Calculated properties

formula  symmetry  theory  result
rubidium lithium vanadium bromide (Rb2LiVBr6)  C2/m  r2SCAN+U+rVV10  unit cell volume 585.2 Å³; number of atoms in the cell 20
tin oxide (Sn2O)  Ibam  r2SCAN  unit cell volume 243.8 Å³; number of formula units Z 4
hafnium oxide (HfO2)  Pca21  MACE-MPA-0 (machine-learned potential)  cell volume V 134.9 Å³; number of atoms in the cell 12
GaSrBO4  I-4  r2SCAN  cell volume 171.5 Å³; number of formula units Z 2
tetragonal SrC2  -  optB86b-vdW  conventional cell volume (6 atoms) 112.3 Å³
Cd3PAs  Cmme  RPBE  conventional cell volume (Z = 4) 537.8 Å³; volume per atom 26.89 Å³
gallium tin antimonide (GaSnSb)  P-3m1  SevenNet-l3i5 (machine-learned potential)  cell volume (6 atoms) 192.1 Å³
ZrRu3 intermetallic  Pm-3m  PBE  cell volume V 61.78 Å³; number of atoms in the cell 4